Calculated properties

Within r2SCAN shifted to the HSE06 gap, BiLiRbF6 (P-31c, trigonal) is found to have an absorption coefficient at 589 nm from direct transitions of 0.00 per μm. PdNiTl2Cl6 (Fm-3m, cubic) was studied in r2SCAN+U shifted to the HSE06 gap, where its absorption coefficient at 589 nm from direct transitions equals 0.39 per μm and its ideal PCE at 0.5 μm absorber thickness (direct transitions only) equals 10.6 %. Within r2SCAN shifted to the HSE06 gap, BiCs2F6 (Fm-3m, cubic) is found to have an absorption coefficient at 589 nm from direct transitions of 0.00 per μm.